Calculated properties

Cu3Ni4 (I4/mmm, tetragonal) ((001) plane strained biaxially by +1.5%) was studied in PBEsol+DMFT, where its electronic specific heat coefficient equals 65.835 mJ/(mol K²).
Pd2CaSbH (Cmcm, orthorhombic) was studied in r2SCAN meta-GGA, where its formation energy relative to the convex hull equals 7 meV atom⁻¹, its cohesive energy of the solid equals 3.74 eV per atom, its density of states at the Fermi level equals 0.29 per eV per atom, its bare electronic specific heat coefficient γ equals 3.40 mJ/(mol K²), its mass per unit volume equals 7.13 g/cm^3 and its E_form (SOC) equals -0.705 eV per atom.
NiPdS4 (C2/c) was studied in r2SCAN+rVV10, where its heat capacity at 50 K and constant volume equals 29.4 J/(mol K), its heat capacity at 100 K and constant volume equals 67.2 J/(mol K), its heat capacity at 200 K and constant volume equals 112.2 J/(mol K), its heat capacity at 298 K and constant volume equals 130.2 J/(mol K), its heat capacity at 600 K and constant volume equals 144.0 J/(mol K) and its heat capacity at 1000 K and constant volume equals 147.6 J/(mol K).
Within PBEsol+DMFT, CuNiSc(110) (I4mm, tetragonal) (9.0 Å thick) is found to have an electronic specific heat coefficient of 4.362 mJ/(mol K²).
Within r2SCAN+rVV10, a-Ge–Te–S (6 at.% Ge, 77 at.% Te and 17 at.% S) (remark: a learned potential made the glass; the alloy has partly unmixed) is found to have a S_vib(300 K) of 5.72 k_B per atom and a zero-point vibrational energy of 21.5 meV atom⁻¹.
Within harmonic phonons in HSE06 (as a correction to r2SCAN's), ordered In0.25Al0.75N (Pmn2_1, orthorhombic) is found to have an upper-to-lower edge frequency ratio of the lowest phonon band gap (HSE06, 1 if no gap) of 1.27, a vibrational zero-point energy (ZPE) with the HSE06 hybrid functional of 89.7 meV atom⁻¹, a HSE06 vibrational entropy S_vib at 298 K of 25.6 J/(mol K) and a CV (298 K, harmonic, HSE06) of 32.0 J/(mol K).
Ni3RuB2 (C2/m) was studied in r2SCAN meta-GGA, where its formation energy relative to the convex hull equals 80 meV atom⁻¹, its cohesive energy of the solid equals 5.64 eV per atom, its density of states at the Fermi level equals 0.67 per eV per atom, its bare electronic specific heat coefficient γ equals 9.48 mJ/(mol K²) and its mass per unit volume equals 8.86 g/cm^3.
Within r2SCAN meta-GGA, Pt3Hf7 (P6_3mc, hexagonal) is found to have a formation energy relative to the convex hull of 33 meV atom⁻¹, a cohesive energy of the solid of 6.89 eV per atom, a density of states at the Fermi level of 0.90 per eV per atom, a bare electronic specific heat coefficient γ of 21.3 mJ/(mol K²), a mass per unit volume of 14.49 g/cm^3 and an E_form (SOC) of -0.738 eV per atom.
eta-carbide Mn3Mo3C was studied in r2SCAN meta-GGA, where its formation energy relative to the convex hull equals 11 meV atom⁻¹, its cohesive energy of the solid equals 4.93 eV per atom, its density of states at the Fermi level equals 0.52 per eV per atom, its bare electronic specific heat coefficient γ equals 8.61 mJ/(mol K²) and its mass per unit volume equals 8.52 g/cm^3.
Within r2SCAN+rVV10, VSe4 (C2/c) is found to have a heat capacity at 50 K and constant volume of 42.0 J/(mol K), a heat capacity at 100 K and constant volume of 78.5 J/(mol K), a heat capacity at 200 K and constant volume of 107.5 J/(mol K), a heat capacity at 298 K and constant volume of 116.0 J/(mol K), a heat capacity at 600 K and constant volume of 122.5 J/(mol K) and a heat capacity at 1000 K and constant volume of 124.0 J/(mol K).
PbSiO4 (C222_1, orthorhombic) was studied in DFT (PBEsol), where its average linear CTE at 300 K equals 34.23 ppm/K, its Grüneisen coefficient at a temperature of 300 K equals 0.701, its molar heat capacity at constant pressure and 300 K equals 109.08 J/(mol K) and its entropy at 298.15 K equals 131.58 J/(mol K).
Within r2SCAN meta-GGA, InMgCaSr (F-43m, cubic) is found to have a formation energy relative to the convex hull of 30 meV atom⁻¹, a cohesive energy of the solid of 2.34 eV per atom, a density of states at the Fermi level of 0.54 per eV per atom, a bare electronic specific heat coefficient γ of 5.04 mJ/(mol K²) and a mass per unit volume of 3.49 g/cm^3.